* AgBiS2 in P3m1: DFT-r2SCAN cell volume V 98.60 Å³, number of formula units Z 1
* cubic strontium stannate in No. 221: PET-OMAD-S (machine-learned potential) cell volume V 66.86 Å³, number of formula units Z 1
* Y4Se3STe2 in C2: DFT-r2SCAN cell volume V 634.9 Å³, number of formula units Z 2
* triclinic AlBiS2 in No. 2: DFT-PBEsol cell volume V 172.9 Å³, number of atoms in the cell 8
* TiSnF8 in Cmmm: PET-OMAD-S+D3(BJ) (machine-learned potential) cell volume V (20 atoms) 252.1 Å³
* trigonal titanium(IV) sulfide in No. 164: r2SCAN+rVV10 cell volume V 57.82 Å³, number of formula units Z 1
* hexagonal Zn2Mo3O8 in No. 186: r2SCANh cell volume V (26 atoms) 283.1 Å³, volume per atom 10.89 Å³
* Sc3Zr3MnBiSb in P-6: DFT-PBEsol (remark: doubtful: it relaxed to a cell whose proportions differ from the given one's by over 8%) cell volume V (9 atoms) 193.9 Å³, volume per atom 21.54 Å³
* monoclinic IrNiCuAg4 in No. 8: DFT-HSE06 cell volume V (Z = 2) 212.2 Å³, volume per atom 15.16 Å³
* cubic TlAcTe2 in No. 225: optB88-vdW cell volume V (16 atoms) 538.4 Å³
* monoclinic InGa3Al2P2As4 in No. 6: GFN1-xTB (tight binding) cell volume V 276.9 Å³, number of atoms in the cell 12, volume per atom 23.08 Å³
* zincblende zinc(II) selenide: DFT-PBE cell volume V 190.2 Å³, number of formula units Z 4, volume per atom 23.78 Å³
* Bi6Al5IrW6O36 in P321: DFT-r2SCAN cell volume V 669.6 Å³, number of atoms in the cell 54, volume per atom 12.40 Å³
* triclinic Sr3LaBi4Cu2O12 in No. 1: r2SCAN+rVV10 cell volume V (Z = 1) 344.1 Å³
* Cu in Fm-3m: DFT (LDA) cell volume V (4 atoms) 43.69 Å³
* orthorhombic BFO in No. 54: r2SCAN+U cell volume V 286.6 Å³, number of atoms in the cell 20, volume per atom 14.33 Å³
* hexagonal Ga2H3P3O9 in No. 176: r2SCAN+rVV10 cell volume V 382.8 Å³, number of atoms in the cell 34
* cubic Ca3BiBr3 in No. 221: r2SCAN+rVV10 cell volume V 228.1 Å³, number of formula units Z 1, volume per atom 32.59 Å³
* InAl4P5 in Cm: DFT-PBEsol cell volume V 426.6 Å³, number of atoms in the cell 20, volume per atom 21.33 Å³
* tetragonal Rh2Pt9Ag in No. 123: DFT-r2SCAN cell volume V 182.0 Å³, number of formula units Z 1
* monoclinic TlAsSe3 in No. 4: HSE06+D3 cell volume V 280.2 Å³, number of atoms in the cell 10, volume per atom 28.02 Å³
* cubic FeZn in No. 221: DFT-r2SCAN cell volume V 25.52 Å³, number of formula units Z 1, volume per atom 12.76 Å³
* monoclinic diantimony trioxide in No. 12: rev-vdW-DF2 cell volume V (10 atoms) 155.2 Å³
* HoPt3 in Pm-3m: vdW-DF-cx cell volume V (4 atoms) 66.76 Å³, volume per atom 16.69 Å³